Calculated properties

r2SCAN run on Br1 Eu2 Ni2 in P-6m2, no. 187 finished: energy above hull = 0.0 meV/atom, cohesive energy = 3.83 eV/atom, density = 7.04 g/cm³
r2SCAN run on F7 La1 Si1 in P21/c, no. 14 finished: energy above hull = 0.0 meV/atom, cohesive energy = 5.55 eV/atom, density = 4.08 g/cm³
r2SCAN run on Cl2 Li4 O1 in I4/mmm, no. 139 finished: energy above hull = 14 meV/atom, cohesive energy = 3.70 eV/atom, density = 2.06 g/cm³
r2SCAN run on Pr4Si3S12 in R3c (remark: 4f levels left out) finished: energy above hull = 14 meV/atom, density = 3.98 g/cm³; vs lab value: density = 4.21 g/cm³ (rhombohedral, calculated from X-ray cell)
r2SCAN run on Bi1 Cs1 F6 in R-3, no. 148 finished: energy above hull = 0.0 meV/atom, cohesive energy = 3.44 eV/atom, density = 5.06 g/cm³, formation energy with spin-orbit coupling = -2.348 eV/atom
r²SCAN+rVV10 run on Br7 Cs1 Sn3 in C2/m, no. 12 finished: energy above hull = 58 meV/atom, cohesive energy = 2.99 eV/atom, density = 4.81 g/cm³, formation energy with spin-orbit coupling = -1.017 eV/atom
r²SCAN+rVV10 run on C10H13ClN4O5S2 in P-1, no. 2 finished: energy above hull = 270 meV/atom, cohesive energy = 4.56 eV/atom, density = 1.75 g/cm³
r²SCAN+rVV10 run on Ca6 N2 Te3 in I4/mmm, no. 139 finished: energy above hull = 58 meV/atom, cohesive energy = 4.29 eV/atom, density = 3.85 g/cm³, formation energy with spin-orbit coupling = -1.518 eV/atom
r2SCAN run on γ-Mg2GeO4 finished: energy above hull = 0.0 meV/atom, cohesive energy = 5.23 eV/atom, density = 4.39 g/cm³; vs lab value: density = 4.389 g/cm³ (spinel, single crystal, 298 K)
r2SCAN run on ordered Ba0.5Ca0.5AgP in P-3m1, no. 164 finished: energy above hull = 11 meV/atom, cohesive energy = 3.64 eV/atom, density = 5.40 g/cm³
r2SCAN run on O4 Sn3 in P42/mbc, no. 135 finished: energy above hull = 38 meV/atom, cohesive energy = 4.59 eV/atom, density = 5.95 g/cm³, formation energy with spin-orbit coupling = -1.554 eV/atom
r²SCAN+rVV10 run on C2 Dy7 I12 O1 in P-1, no. 2 (remark: 4f levels left out) finished: energy above hull = 8 meV/atom, density = 6.00 g/cm³, formation energy with spin-orbit coupling = -1.652 eV/atom; vs lab value: density = 5.942 g/cm³ (single crystal, 293 K, X-ray density, single-crystal X-ray diffraction)
r²SCAN+rVV10 run on K2AgPuCl8 in P2/m finished: energy above hull = 85 meV/atom, cohesive energy = 3.37 eV/atom, density = 3.30 g/cm³, formation energy with spin-orbit coupling = -1.759 eV/atom
r²SCAN+rVV10 run on C11H14N2O4 in P21, no. 4 finished: energy above hull = 181 meV/atom, cohesive energy = 4.80 eV/atom, density = 1.50 g/cm³
r²SCAN+rVV10 run on C24H34Cl4N2O4Ti in P-1, no. 2 finished: energy above hull = 159 meV/atom, cohesive energy = 4.63 eV/atom, density = 1.50 g/cm³
r2SCAN run on F15 Y1 Zr3 in C2/c, no. 15 finished: energy above hull = 1 meV/atom, cohesive energy = 5.95 eV/atom, density = 4.28 g/cm³
r²SCAN+rVV10 run on C21H14N2O3 in P-1, no. 2 finished: energy above hull = 235 meV/atom, cohesive energy = 5.42 eV/atom, density = 1.51 g/cm³
r2SCAN run on hexagonal elpasolite Cs2NaAlF6 finished: energy above hull = 0.0 meV/atom, cohesive energy = 4.57 eV/atom, density = 4.37 g/cm³
r2SCAN run on breathing pyrochlore CuGaCr4S8 finished: energy above hull = 0.0 meV/atom, cohesive energy = 4.16 eV/atom, density = 4.04 g/cm³
r²SCAN+rVV10 run on K3 Mg2 Se6 U1 in C2/m, no. 12 finished: energy above hull = 0.0 meV/atom, cohesive energy = 3.89 eV/atom, density = 4.56 g/cm³, formation energy with spin-orbit coupling = -1.513 eV/atom
r²SCAN+U+rVV10 run on AgVI3 in R-3 finished: energy above hull = 24 meV/atom, density = 5.61 g/cm³, formation energy with spin-orbit coupling = -0.531 eV/atom
r²SCAN+rVV10 run on Ce1 La1 Rb2 S4 in P2/m, no. 10 finished: energy above hull = 0.0 meV/atom, cohesive energy = 4.98 eV/atom, density = 4.00 g/cm³
r2SCAN run on CuZnP4O12 in C2/c finished: energy above hull = 8 meV/atom, cohesive energy = 5.03 eV/atom, density = 3.50 g/cm³
r²SCAN+U run on CaFe2(HPO4)(PO4)2 in P21/c finished: energy above hull = 0.0 meV/atom, density = 3.52 g/cm³
r²SCAN+rVV10 run on ZnSnGe2Cl8 in P-1 finished: energy above hull = 72 meV/atom, cohesive energy = 3.05 eV/atom, density = 3.26 g/cm³, formation energy with spin-orbit coupling = -1.067 eV/atom
r²SCAN+U run on Li2GeVO5 in P4/nmm finished: energy above hull = 3 meV/atom, density = 3.78 g/cm³
r²SCAN+rVV10 run on Sr6N2Te3 in I4/mmm finished: energy above hull = 70 meV/atom, cohesive energy = 4.07 eV/atom, density = 4.64 g/cm³, formation energy with spin-orbit coupling = -1.446 eV/atom
r2SCAN run on F4 Li1 Sc1 in I41/a, no. 88 finished: energy above hull = 0.0 meV/atom, cohesive energy = 5.42 eV/atom, density = 3.42 g/cm³
r2SCAN run on O1 Si2 Sr6 in P21/c, no. 14 finished: energy above hull = 72 meV/atom, cohesive energy = 3.46 eV/atom, density = 3.50 g/cm³
r²SCAN+rVV10 run on Cl4 Cu3 O12 Te4 Yb2 in P-1, no. 2 finished: energy above hull = 0.0 meV/atom, cohesive energy = 4.24 eV/atom, density = 5.91 g/cm³, formation energy with spin-orbit coupling = -1.585 eV/atom
r²SCAN+rVV10 run on I8 In3 K3 Pb1 in R-3m, no. 166 finished: energy above hull = 45 meV/atom, cohesive energy = 2.69 eV/atom, density = 4.19 g/cm³, formation energy with spin-orbit coupling = -0.959 eV/atom
r2SCAN run on Rb3Na(BO3)2 in P-3m1 finished: energy above hull = 74 meV/atom, cohesive energy = 4.72 eV/atom, density = 3.17 g/cm³